[r²SCAN] orthorhombic InO₂H (Pnnm, no. 58): number of electrons in occupied 1s states per H atom = 0.4, DOS-weighted average of E − E_VBM over occupied H 1s states = -5.35 eV